Simulation summary

NiPt4Sb4 (P63/mmc) / r2SCAN / crystallographic density D_x: 12.67 g/cm³ / E_compound − E_competing phases: 116 meV per atom / cohesive energy: 4.46 eV atom⁻¹ / D(E_F): 0.53 per eV per atom
Cs2AlH5 (P4/mmm) / HSE12 / cell volume per atom: 19.7 Å³ per atom
UZnCsS3 (Cmcm) / r2SCAN+rVV10 / abs(C_Q) for Zn: 15.0 MHz / maximum zinc nuclear quadrupole resonance (NQR) frequency: 4.51 MHz
AgAuI2Cl2 (C2/c) / HSE06 / computed smallest valence-to-conduction band separation at the same k-point: 1.67 eV / computed electronic band gap E_g with SOC included: 1.41 eV / computed minimum vertical band gap in the presence of SOC: 1.52 eV
C22H22Cl2CuN2O8S2 (P-1) / r2SCAN+rVV10 / hull distance: 495 meV per atom / cohesive energy: 4.59 eV atom⁻¹ / crystallographic density D_x: 1.79 g/cm³
Zn4Rh5V (P4/mmm) / r2SCAN / B_0: 204 GPa
Si13C (I-4m2), lattice fixed to that of Ge13C / PBEsol / lowest ω_opt(Γ) (< 0 if imaginary): 72.20 cm⁻¹
LaSiAsPH (Pca2_1), temperature: 300 / r2SCAN / r2SCAN BTE lattice thermal conductivity along c at 300 K: 10.11 W/(m·K)